Simulation summary

Task: estimate the r2SCAN+U result for NiCu2YSr2O7 in #46.
Answer: shortest Ni–O distance 1.85 Å, shortest Cu–O distance 1.92 Å, shortest Y–O distance 2.36 Å and shortest Sr–O distance 2.41 Å

Q: What does r2SCAN+rVV10 give for C15H14N2O4 in #15?
A: The shortest C–H distance is 1.08 Å, the shortest C–O distance is 1.21 Å, the shortest C–N distance is 1.34 Å and the smallest carbon–carbon separation d_min is 1.39 Å.

Q: What does DFT (r2SCAN) give for Cu2Pd7Ca3 in #166?
A: The shortest Pd–Cu distance is 2.56 Å, the smallest palladium–palladium separation d_min is 2.68 Å, the shortest Ca–Pd distance is 3.09 Å and the shortest Ca–Cu distance is 3.11 Å.

Task: estimate the r2SCAN+rVV10 result for K2PbUTe4 in P2/m.
Answer: shortest U–Te distance 3.03 Å, shortest Pb–Te distance 3.23 Å and shortest K–Te distance 3.43 Å

Q: What does r2SCAN+rVV10 give for Br2F5 in #2?
A: The shortest Br–F distance is 1.75 Å.

Q: What does DFT (r2SCAN) give for Zn5La2Si3 in #115?
A: The shortest Zn–Si distance is 2.44 Å, the smallest silicon–silicon separation d_min is 2.50 Å, the smallest zinc–zinc separation d_min is 2.53 Å and the shortest La–Zn distance is 3.27 Å.

Task: estimate the DFT (r2SCAN) result for AmFr2F8 in #139.
Answer: shortest Am–F distance 2.11 Å and shortest Fr–F distance 3.11 Å

Q: What does DFT (r2SCAN) give for AlCu4Y2Si3 in #115?
A: The shortest Cu–Si distance is 2.32 Å, the shortest Cu–Al distance is 2.43 Å and the shortest Y–Si distance is 3.00 Å.

Q: What does r2SCAN+rVV10 give for UIn3Sc3Te8 in #166?
A: The shortest Sc–Te distance is 2.95 Å, the shortest U–Te distance is 3.09 Å and the shortest In–Te distance is 3.29 Å.

Task: estimate the DFT (r2SCAN) result for SrMg3Au in P21/m.
Answer: shortest Mg–Au distance 2.74 Å and shortest Sr–Au distance 3.17 Å

Task: estimate the r2SCAN+rVV10 result for AgLa2Se in #63.
Answer: smallest silver–silver separation d_min 2.94 Å and shortest La–Se distance 3.01 Å

Q: What does DFT (r2SCAN) give for NiCoFe4 in #12?
A: The shortest Fe–Co distance is 2.45 Å and the shortest Fe–Ni distance is 2.46 Å.

Task: estimate the DFT (r2SCAN) result for Y2NiPtAl4 in Amm2.
Answer: shortest Ni–Al distance 2.44 Å, shortest Pt–Al distance 2.54 Å, shortest Y–Ni distance 2.84 Å and shortest Y–Pt distance 2.89 Å

Q: What does r2SCAN+rVV10 give for ZnSiSb2 in #122?
A: The shortest Si–Sb distance is 2.59 Å and the shortest Zn–Sb distance is 2.62 Å.

Task: estimate the r2SCAN+rVV10 result for TbCaKBr6 in #163.
Answer: shortest Tb–Br distance 2.81 Å, shortest Ca–Br distance 2.88 Å and shortest K–Br distance 3.24 Å

Q: What does DFT (r2SCAN) give for SrCePuN3 in P21/m?
A: The shortest Pu–N distance is 2.28 Å, the shortest Ce–N distance is 2.30 Å and the shortest Sr–N distance is 2.79 Å.

Q: What does r2SCAN+U give for WFeMg2O6 in #1?
A: The shortest W–O distance is 1.87 Å, the shortest Fe–O distance is 1.98 Å and the shortest Mg–O distance is 2.00 Å.

Task: estimate the DFT (r2SCAN) result for InCu2Ge in #11.
Answer: shortest Cu–Ge distance 2.47 Å and shortest Cu–In distance 2.72 Å

Task: estimate the DFT (r2SCAN) result for Au6CuPt2 in #12.
Answer: smallest gold–gold separation d_min 2.80 Å, smallest platinum–platinum separation d_min 2.81 Å and shortest Cu–Au distance 2.82 Å

Task: estimate the DFT (r2SCAN) result for LaPd2Al2 in I4/mmm.
Answer: shortest Pd–Al distance 2.51 Å and shortest La–Pd distance 3.38 Å

Q: What does DFT (r2SCAN) give for Nd2Fe2O3Se2 in I4/mmm?
A: The shortest Fe–O distance is 2.01 Å, the shortest Nd–O distance is 2.34 Å and the shortest Fe–Se distance is 2.71 Å.

Q: What does DFT (r2SCAN) give for Zn4Au2La in #65?
A: The shortest Au–Zn distance is 2.60 Å and the shortest La–Au distance is 3.34 Å.

Q: What does DFT (r2SCAN) give for Sn12ScCa3 in #123?
A: The shortest Sc–Sn distance is 3.23 Å, the smallest tin–tin separation d_min is 3.23 Å and the shortest Ca–Sn distance is 3.33 Å.

Task: estimate the DFT (r2SCAN) result for Cu3SrGe2 in #12.
Answer: shortest Cu–Ge distance 2.38 Å and shortest Sr–Ge distance 3.24 Å